DFT results

At the r2SCAN+U+rVV10 level, monoclinic Br12 Cu5 Ru1 (C2/m) shows an E_above_hull of 12 meV per atom and a crystal density of 5.25 g/cm³.

According to r2SCAN+U+rVV10, TlPbMnCl5 (C2/c) has an E_above_hull of 96 meV per atom, a crystal density of 4.32 g/cm³ and a heat of formation with spin-orbit effects included of -1.288 eV/atom.

At the r2SCAN+U level, monoclinic Mo1 O6 Sr2 U1 (P2₁/c) shows an E_above_hull of 0.0 meV per atom and a crystal density of 6.98 g/cm³.

At the r2SCAN+rVV10 level, monoclinic C₂H₆NO₄RbS₂ (P2₁/c) shows an E_above_hull of 210 meV per atom, a cohesion energy of 4.02 eV/atom and a crystal density of 2.27 g/cm³.

According to r2SCAN+rVV10, monoclinic Br8 Ca2 Mg1 Pb1 (P2/m) has an E_above_hull of 37 meV per atom, a cohesion energy of 3.57 eV/atom, a crystal density of 4.19 g/cm³ and a heat of formation with spin-orbit effects included of -1.777 eV/atom.

According to r2SCAN+rVV10, monoclinic Cl1 F2 Rb1 Tl2 (P2₁/m) has an E_above_hull of 42 meV per atom, a cohesion energy of 3.41 eV/atom, a crystal density of 6.06 g/cm³ and a heat of formation with spin-orbit effects included of -1.926 eV/atom.

According to r2SCAN+rVV10, triclinic Cl4 F1 Nb1 (P1̄) has an E_above_hull of 0.0 meV per atom, a cohesion energy of 4.09 eV/atom and a crystal density of 2.75 g/cm³.

At the r2SCAN meta-GGA level, rhombohedral Al1 Be2 F8 K1 (R3̄m) shows an E_above_hull of 38 meV per atom, a cohesion energy of 5.13 eV/atom and a crystal density of 2.38 g/cm³.

According to r2SCAN meta-GGA, monoclinic K1 La5 O13 V2 (C2/m) has an E_above_hull of 0.0 meV per atom, a cohesion energy of 6.55 eV/atom and a crystal density of 5.21 g/cm³.

According to r2SCAN+U, orthorhombic iron(III) tellurite (Fe₂(TeO₃)₃) (Pnma) has an E_above_hull of 1 meV per atom, a crystal density of 5.70 g/cm³ and a heat of formation with spin-orbit effects included of -1.339 eV/atom.

At the r2SCAN meta-GGA level, tetragonal Ga1 In1 S4 Zn1 (I4̄) shows an E_above_hull of 3 meV per atom, a cohesion energy of 3.50 eV/atom and a crystal density of 3.94 g/cm³.

At the r2SCAN meta-GGA level, Ba2RhH5 (I4mm) shows an E_above_hull of 0.0 meV per atom, a cohesion energy of 3.29 eV/atom and a crystal density of 4.90 g/cm³.

According to r2SCAN meta-GGA, monoclinic P7 Sr1 (P2₁/c) has an E_above_hull of 0.0 meV per atom, a cohesion energy of 3.61 eV/atom and a crystal density of 2.86 g/cm³.

At the r2SCAN+rVV10 level, CsK4AuAs2 (P63/mmc) shows an E_above_hull of 9 meV per atom, a cohesion energy of 2.35 eV/atom, a crystal density of 3.77 g/cm³ and a heat of formation with spin-orbit effects included of -0.549 eV/atom.

At the r2SCAN+rVV10 level, orthorhombic Au1 Rb1 Se3 U1 (Cmcm) shows an E_above_hull of 0.0 meV per atom, a cohesion energy of 4.36 eV/atom and a crystal density of 7.48 g/cm³.

According to r2SCAN meta-GGA, alpha-cristobalite aluminum phosphate has an E_above_hull of 8 meV per atom, a cohesion energy of 5.91 eV/atom and a crystal density of 2.29 g/cm³. Measurements on it find a density of 2.28 g/cm³ (orthorhombic (pseudotetragonal), calculated from X-ray cell).

According to r2SCAN+U+rVV10, Tl2NiCl8 (C2/m) has an E_above_hull of 15 meV per atom, a crystal density of 4.44 g/cm³ and a heat of formation with spin-orbit effects included of -0.874 eV/atom.

According to r2SCAN meta-GGA, cubic rubidium germanide (RbGe) (P4̄3n) has an E_above_hull of 0.0 meV per atom, a cohesion energy of 2.59 eV/atom and a crystal density of 3.62 g/cm³. Experimentally, RbGe (P-43n) has a density of 3.63 g/cm³ (cubic).

According to r2SCAN+rVV10, monoclinic Dy1 K1 Se4 Si1 (P2₁) (remark: 4f levels left out) has an E_above_hull of 0.0 meV per atom and a crystal density of 4.75 g/cm³.

At the r2SCAN+rVV10 level, monoclinic C₂₀H₁₈ (C2) shows an E_above_hull of 155 meV per atom, a cohesion energy of 5.16 eV/atom and a crystal density of 1.30 g/cm³.

At the r2SCAN+rVV10 level, tetragonal Ba2 S2 Se2 Ti1 (I4/mmm) shows an E_above_hull of 0.0 meV per atom, a cohesion energy of 5.07 eV/atom and a crystal density of 4.87 g/cm³.

According to r2SCAN+rVV10, orthorhombic Ag5 Te4 Y1 (Immm) has an E_above_hull of 90 meV per atom, a cohesion energy of 3.41 eV/atom, a crystal density of 6.92 g/cm³ and a heat of formation with spin-orbit effects included of -0.384 eV/atom.

At the r2SCAN+rVV10 level, monoclinic Ba2 Cr1 Se6 Ta1 (C2/m) shows an E_above_hull of 34 meV per atom, a cohesion energy of 4.74 eV/atom, a crystal density of 6.28 g/cm³ and a heat of formation with spin-orbit effects included of -1.462 eV/atom.

According to r2SCAN+U, γ-manganese oxyhydroxide has an E_above_hull of 0.0 meV per atom and a crystal density of 4.28 g/cm³. When it is measured, the density is 4.5 g/cm³ (manganite).